{"compound": "diamond cubic Si", "space_group": "Fd-3m", "system": "Y on Si's site, in the growth that favours it most", "method": "r2SCAN with HSE06 band edges", "formation energy for E_F in the middle of the band gap [eV]": 4.06}
{"compound": "K2O6SbTa", "space_group": "P23, No. 195", "method": "r²SCAN", "lattice thermal conductivity κ_a at 300 K from r2SCAN BTE calculations [W/m-K]": 1.38, "b-axis lattice thermal conductivity at 300 K from the Boltzmann transport equation with r2SCAN [W/m-K]": 1.38, "lattice thermal conductivity along the c axis at 300 K (BTE, r2SCAN) [W/m-K]": 1.38, "κ-weighted median phonon MFP (r2SCAN, BTE, 300 K) [nm]": 15.8, "average LTC at 300 K excluding isotope scattering, from r2SCAN Boltzmann transport calculations [W/m-K]": 1.38, "four-phonon (4ph) share of scattering among the phonons responsible for heat transport at 300 K from the Peierls–Boltzmann equation in r2SCAN [%]": 9.8}
{"compound": "(H3O)HSO4", "space_group": "P212121", "method": "r2SCAN+rVV10 shifted to the HSE06 gap", "long-wavelength index of refraction": 1.55, "electronic contribution to the dielectric constant": 2.41, "index of refraction at 589 nm": 1.56, "long-wavelength birefringence": 0.053, "optical anisotropy Δn (589 nm)": 0.054, "Abbe number V_d": 92}
{"compound": "BaF4Pb", "space_group": "P4/mmm, No. 123", "method": "r²SCAN", "effective hole mass parallel to the ab plane [mₑ]": 3.9, "hole effective mass along [001] [mₑ]": 2.4}
{"compound": "Ga4MgNi", "space_group": "Cmcm, No. 63", "method": "r²SCAN", "hyperbolic spectral bandwidth Δ(ħω) [eV]": 0.00, "average interband dielectric loss factor ε″ over the 800–2500 nm band": 55}
{"compound": "CaGaO6Te", "space_group": "P-31c, No. 163", "method": "r²SCAN", "shortest Te–O bond length [Å]": 1.92, "shortest Ga–O bond length [Å]": 1.98, "shortest Ca–O bond length [Å]": 2.37}
{"compound": "Cd2Mg2RbSb3", "space_group": "P-4m2, No. 115", "method": "HSE06", "calculated electronic band gap [eV]": 0.95}
{"compound": "Br2FNd", "space_group": "R3m, No. 160", "method": "HSE06", "remark": "4f levels left out", "calculated electronic band gap [eV]": 4.76}
{"compound": "CoIr3", "space_group": "Pmmn, No. 59", "method": "r²SCAN", "ΔE_f [eV per atom]": 0.04}
{"compound": "Zr4InSnC2", "space_group": "P-6m2", "method": "r²SCAN", "average net Bader charge per Zr atom [e]": 1.60, "average net Bader charge per In atom [e]": -0.96, "average net Bader charge per Sn atom [e]": -0.99, "average net Bader charge per C atom [e]": -2.23}
{"compound": "loellingite iron diarsenide", "system": "temperature: 300", "method": "r²SCAN", "r2SCAN Boltzmann-transport lattice thermal conductivity κ_l along the best-conducting direction at 300 K [W/m-K]": 41.33, "average LTC at 300 K excluding isotope scattering, from r2SCAN Boltzmann transport calculations [W/m-K]": 38.30, "four-phonon (4ph) share of scattering among the phonons responsible for heat transport at 300 K from the Peierls–Boltzmann equation in r2SCAN [%]": 6.0, "κ-weighted median phonon MFP (r2SCAN, BTE, 300 K) [nm]": 50.1, "lattice thermal conductivity κ_a at 300 K from r2SCAN BTE calculations [W/m-K]": 37.77, "b-axis lattice thermal conductivity at 300 K from the Boltzmann transport equation with r2SCAN [W/m-K]": 35.11}
{"compound": "MgRh2Sn2", "space_group": "P4/mbm, No. 127", "method": "r²SCAN", "remark": "metallic, and in good metals electrons carry most of the heat", "Pugh ratio (K/G)": 3.03, "speed of longitudinal sound waves [km s⁻¹]": 4.71, "transverse sound velocity [km s⁻¹]": 2.26, "average sound velocity [km s⁻¹]": 2.54, "Debye temperature [K]": 288, "κ_min [W/m-K]": 0.75}